First-principles data

We ran r2SCAN+rVV10 on W2MoS6 (space group P3m1) and found that its avg. Bader charge (W) is 1.46 e, its avg. Bader charge (Mo) is 1.31 e and its avg. Bader charge (S) is -0.70 e. When ordered Cd$_{0.5}$Zn$_{0.5}$Se (space group Cm, no. 8) is calculated with r2SCAN+rVV10, the avg. Bader charge (Cd) is 0.80 e, the avg. Bader charge (Zn) is 0.83 e and the avg. Bader charge (Se) is -0.82 e. When the Hf-Pd-Ga-Bi compound Hf$_{2}$Pd$_{2}$GaBi (space group I-42d, no. 122) is calculated with DFT-r2SCAN, the avg. Bader charge (Hf) is 1.71 e, the avg. Bader charge (Pd) is -1.45 e, the avg. Bader charge (Ga) is -0.11 e and the avg. Bader charge (Bi) is -0.41 e. We ran DFT-r2SCAN on orthorhombic nickel gold nitride Ni₃AuN (space group Pmmm) and found that its avg. Bader charge (Ni) is 0.53 e, its avg. Bader charge (Au) is -0.45 e and its avg. Bader charge (N) is -1.15 e. We ran DFT-r2SCAN on the Sc-Au-Zn compound ScAu$_{5}$Zn$_{6}$ (space group Immm, no. 71) and found that its avg. Bader charge (Sc) is 1.57 e, its avg. Bader charge (Au) is -0.81 e and its avg. Bader charge (Zn) is 0.41 e. We ran r2SCAN+rVV10 on magnesium gallium bromide (MgGa$_{2}$Br$_{8}$) (space group C2/m, no. 12) and found that its avg. Bader charge (Mg) is 1.71 e, its avg. Bader charge (Ga) is 1.40 e and its avg. Bader charge (Br) is -0.56 e. When Pd5Cu4Al (space group P4/mmm) is calculated with DFT-r2SCAN, the avg. Bader charge (Pd) is -0.58 e, the avg. Bader charge (Cu) is 0.23 e and the avg. Bader charge (Al) is 1.99 e. We ran DFT-r2SCAN on the Sc-Hf-Zr compound Sc$_{3}$Hf$_{2}$Zr$_{3}$ (space group Immm, no. 71) and found that its avg. Bader charge (Sc) is 1.12 e, its avg. Bader charge (Hf) is -0.62 e and its avg. Bader charge (Zr) is -0.70 e. We ran DFT-r2SCAN on Y$_{8}$Ge$_{3}$PSe$_{4}$ (space group R-3m, no. 166) and found that its avg. Bader charge (Y) is 1.78 e, its avg. Bader charge (Ge) is -2.10 e, its avg. Bader charge (P) is -1.97 e and its avg. Bader charge (Se) is -1.49 e. We ran DFT-r2SCAN on LaCo2AsN (space group Cmcm) and found that its avg. Bader charge (La) is 1.71 e, its avg. Bader charge (Co) is 0.30 e, its avg. Bader charge (As) is -0.80 e and its avg. Bader charge (N) is -1.51 e. When Bi2MgO6 (space group P42/mnm) is calculated with DFT-r2SCAN, the avg. Bader charge (Bi) is 2.65 e, the avg. Bader charge (Mg) is 1.77 e and the avg. Bader charge (O) is -1.18 e. We ran DFT-r2SCAN on the Sr-Ni-Sn compound SrNi$_{5}$Sn$_{2}$ (space group Immm, no. 71) and found that its avg. Bader charge (Sr) is 1.33 e, its avg. Bader charge (Ni) is -0.31 e and its avg. Bader charge (Sn) is 0.11 e. When potassium sodium bismuth iodide (KNa$_{2}$BiI$_{6}$) (space group C2, no. 5) is calculated with r2SCAN+rVV10, the avg. Bader charge (K) is 0.81 e, the avg. Bader charge (Na) is 0.87 e, the avg. Bader charge (Bi) is 1.21 e and the avg. Bader charge (I) is -0.63 e. When ordered Mg$_{0.25}$Zn$_{0.75}$S (space group P-43m, no. 215) is calculated with DFT-r2SCAN, the avg. Bader charge (Mg) is 1.67 e, the avg. Bader charge (Zn) is 0.97 e and the avg. Bader charge (S) is -1.14 e. When SrBa$_{2}$BN$_{3}$ (space group P4/mmm, no. 123) is calculated with DFT-r2SCAN, the avg. Bader charge (Ba) is 1.35 e, the avg. Bader charge (Sr) is 1.50 e, the avg. Bader charge (B) is 2.05 e and the avg. Bader charge (N) is -2.08 e. We ran r2SCAN+rVV10 on C$_{13}$H$_{22}$O$_{5}$ (space group P-1, no. 2) and found that its avg. Bader charge (C) is 0.35 e, its avg. Bader charge (H) is 0.06 e and its avg. Bader charge (O) is -1.17 e. When IrCsP$_{4}$O$_{12}$ (space group P2$_{1}$, no. 4) is calculated with DFT-r2SCAN, the avg. Bader charge (Cs) is 0.94 e, the avg. Bader charge (Ir) is 1.62 e, the avg. Bader charge (P) is 3.87 e and the avg. Bader charge (O) is -1.50 e. We ran DFT-r2SCAN on CaYAg10 (space group Pmmm) and found that its avg. Bader charge (Ca) is 1.46 e, its avg. Bader charge (Y) is 1.77 e and its avg. Bader charge (Ag) is -0.32 e. We ran DFT-r2SCAN on PbPtPuO6 (space group P-31c) and found that its avg. Bader charge (Pb) is 1.57 e, its avg. Bader charge (Pt) is 1.62 e, its avg. Bader charge (Pu) is 2.59 e and its avg. Bader charge (O) is -0.96 e. We ran DFT-r2SCAN on Ca2Cu15Al2 (space group R-3m) and found that its avg. Bader charge (Ca) is 1.40 e, its avg. Bader charge (Cu) is -0.32 e and its avg. Bader charge (Al) is 1.04 e. When the Cu-Au-Zn compound Cu$_{2}$Au$_{2}$Zn (space group C2/m, no. 12) is calculated with DFT-r2SCAN, the avg. Bader charge (Cu) is 0.22 e, the avg. Bader charge (Au) is -0.50 e and the avg. Bader charge (Zn) is 0.56 e. When the Ba-Sr-Pd-Au compound BaSrPdAu (space group F-43m, no. 216) is calculated with DFT-r2SCAN, the avg. Bader charge (Ba) is 1.18 e, the avg. Bader charge (Sr) is 1.34 e, the avg. Bader charge (Pd) is -1.30 e and the avg. Bader charge (Au) is -1.22 e. When BaCaB2O5 (space group P21/c) is calculated with DFT-r2SCAN, the avg. Bader charge (Ba) is 1.65 e, the avg. Bader charge (Ca) is 1.63 e, the avg. Bader charge (B) is 2.40 e and the avg. Bader charge (O) is -1.62 e. When barium iridium arsenide (BaIr$_{2}$As$_{2}$) (space group C2/c, no. 15) is calculated with DFT-r2SCAN, the avg. Bader charge (Ba) is 1.36 e, the avg. Bader charge (Ir) is -0.62 e and the avg. Bader charge (As) is -0.06 e.